Simulation summary

## Ta2O2(Se2O5)(SeO3)2 [Pc], window: 120 400
r2SCAN+rVV10 results
position of the strongest Raman peak between 120 and 400 cm⁻¹: 231 cm⁻¹
Raman efficiency of the most intense line between 120 and 400 cm⁻¹: 235.0 10⁻⁹ per cm and steradian
differential Raman cross-section per unit volume summed over all non-LO lines between 120 and 400 cm⁻¹: 1118.8 10⁻⁹ per cm and steradian
integrated intensity of the strongest Raman peak between 120 and 400 cm⁻¹ relative to the whole spectrum: 9 %
frequency of the highest optical mode at q = 0 neglecting LO–TO splitting: 992 cm⁻¹